DFT results

Crystal, Symmetry, Case, Method, Remark, Result
SrMn6As4, P-6m2, -, r2SCAN meta-GGA, -, P(E_F) 98 %
VPdPt, Cmcm, -, r2SCAN meta-GGA, -, V_zz at the V nucleus 1.99 ×10²¹ V/m²; magnitude of the V quadrupole coupling constant 2.50 MHz; max. NQR freq. (V) 0.535 MHz; V_zz at the Pd nucleus 4.21 ×10²¹ V/m²; EFG asymmetry parameter η at the Pd site 0.14
KCr(CO3)2, R-3, -, r2SCAN+U, -, O 2p orbital occupancy per atom 4.8; DOS-weighted average of E − E_VBM over occupied O 2p states -3.61 eV
Sc5TiIr6, Immm, -, r2SCAN meta-GGA, -, V_zz at the Ti nucleus -0.46 ×10²¹ V/m²; EFG asymmetry parameter η at the Ti site 0.47; magnitude of the Ti quadrupole coupling constant 2.73 MHz; max. NQR freq. (Ti) 0.572 MHz
orthorhombic LaTiO3, -, "+1.6% uniaxial strain along [001], other dimensions held", DFT (PBEsol), -, "density of states N(E) averaged over approximately E_F ± 0.4 eV 0.477 states/eV per atom; strain energy 2.599 meV per atom; uniaxial stress (+ tensile, − compressive) 4.404 GPa"
CsFe2PuCl8, C2, -, r2SCAN+U+rVV10, -, J_s 0.096 T
Na2AlF5, Immm, on the lattice of Ag2AlF5, HSE06 hybrid DFT, -, calculated E_g 8.54 eV
olivine-type Ca2SiSe4, -, "Se-site Br (BrSe), site 4c at 0.41 0.25 0.25, in the growth that favours it most", r2SCAN+rVV10 with HSE06 band edges, -, formation energy in the +1 charge state with the Fermi level at the valence band maximum -0.64 eV; formation energy in the 0 charge state with the Fermi level at the valence band maximum 1.62 eV; formation energy in the -1 charge state with the Fermi level at the valence band maximum 4.34 eV
Ta7C8, Fm-3m, no spin, r2SCAN meta-GGA, -, average volume per atom 11.7 Å³ per atom
Pd4Se (100)/cubic ZnS (110), -, -, r2SCAN+rVV10, this method failed a lab check: work of separation, work of separation 1.77 J/m2
Li3Nb2WO6, P-1, H interstitial defect (H_i), "the study of a defect (r2SCAN, against HSE06's band edges)", -, "energy of formation of the defect with the Fermi energy at the gap centre, in the growth limit that favours it 2.93 eV"
RbLiCrO4, P63, -, r2SCAN meta-GGA, -, mean Bader charge on rubidium atoms 0.90 e; mean Bader charge on lithium atoms 0.90 e; mean Bader charge on chromium atoms 2.19 e; mean Bader charge on oxygen atoms -1.00 e
CoNi2, -, "(001) film, about 10 Å thick, with Pt for the outermost Ni", DFT (PBEsol), -, E_vac − E_F 5.40 eV
BaLaZnNbO6, P1, -, r2SCAN meta-GGA, -, pressure derivative of the band gap -5.2 meV/GPa; calculated V(dE_g/dV) 0.75 eV; calculated change in the smallest direct energy gap per unit volumetric strain 0.37 eV; bulk modulus (K) 144 GPa
CoCu6Al, P4/mmm, "neutral Co vacancy, 32-atom cell, from the pure elements", r2SCAN meta-GGA, -, E_form 0.95 eV
TiV3, P4/mmm, -, MACE-MPA-0 (machine-learned potential), -, formation energy 0.08 eV atom⁻¹
SrRuFeO6, P312, -, r2SCAN+rVV10, -, maximum local spin moment 2.489 Bohr magnetons
LuPd (111)/SrCaGe (001), -, -, r2SCAN+rVV10, -, shortest nearest-neighbor distance across the interface 2.84 Å; dipole potential step across the interface 1.47 eV
Pd6PtGe2, R-3m, -, r2SCAN meta-GGA, -, avg. Im ε_inter for λ from 800 to 2500 nm 44
2H-BaNiO3, -, -, HSE06 hybrid DFT, -, formation energy -1.75 eV atom⁻¹
Y4AgBiS8, R3m, electrons, r2SCAN + SOC, -, thermoelectric power (TEP) at 300 K with doping of 1e+18 per cubic centimetre -499 uV/K; thermoelectric power (TEP) at 300 K with doping of 1e+19 per cubic centimetre -305 uV/K; thermoelectric power (TEP) at 300 K with doping of 1e+20 per cubic centimetre -142 uV/K; thermoelectric power (TEP) at 300 K with doping of 1e+21 per cubic centimetre -60 uV/K
Ba6Ru2ON6, R-3, 99Ru Mössbauer spectrum, r2SCAN meta-GGA, -, isomer shift (IS) at the Ru site relative to Ru metal 0.54 mm/s; electric quadrupole interaction parameter eQV_zz for ruthenium 0.38 mm/s; V_zz at the Ru nucleus 4.91 ×10²¹ V/m²; EFG asymmetry parameter η at the Ru site 0.00
ScAgSe2, C2/m, -, SevenNet-l3i5+D3(BJ) (machine-learned potential), -, energy relative to the P3m1 phase -9.23 meV per atom
Fe6CoGe, R-3m, -, "Meep, on r2SCAN", -, ER of the wire-grid polarizer (WGP) at 365 nm 32.0 dB; TM transmittance of the wire-grid polarizer at 365 nm 66 %